| Compound | Symmetry | System | Method | Remark | Result |
|---|---|---|---|---|---|
| BaAl4S7 | Pmn21 | interstitial Ba | r2SCAN with HSE06 band edges | further charges may be stable | (+2/+1) CTL above the VBM 3.22 eV; (+2/+1) CTL below the CBM 0.93 eV; (+1/0) CTL above the VBM 3.58 eV; (+1/0) CTL below the CBM 0.57 eV |
| Sr2BN2F | Pnma | C on N's site, site 4c at 0.15 0.25 0.93 | hybrid DFT (HSE06) | - | (+1/0) CTL above the VBM 0.50 eV; (+1/0) CTL below the CBM 3.24 eV; (0/-1) CTL above the VBM 1.60 eV; (0/-1) CTL below the CBM 2.14 eV |